K2LiCuH6 [Fm-3m]; DFT (r2SCAN); unit cell volume (40 atoms): 458.4 Å³
rhombohedral CaSnF6 [R-3, no. 148]; DFT (r2SCAN); volume of the conventional unit cell (hexagonal axes): 409.7 Å³; number of formula units Z: 3
hexagonal AuAg [P-6m2, no. 187]; DFT (r2SCAN); volume of the unit cell: 34.83 Å³; number of formula units Z: 1
ZrTa2W3 [P4/mmm]; DFT (r2SCAN); volume of the unit cell (Z = 1): 104.7 Å³
orthorhombic Ti2VB2 [Immm, no. 71]; DFT (r2SCAN); unit cell volume (Z = 2): 112.6 Å³
monoclinic Cd3SbI3 [Pm, no. 6]; DFT (r2SCAN); unit cell volume (Z = 1): 291.2 Å³
tetragonal ZrCoNi6 [P4/mmm, no. 123]; DFT (r2SCAN); cell volume V (Z = 1): 94.27 Å³; volume per atom: 11.78 Å³
NaC9H7O7 [P-1]; DFT (r2SCAN); unit cell volume: 479.8 Å³; number of formula units Z: 2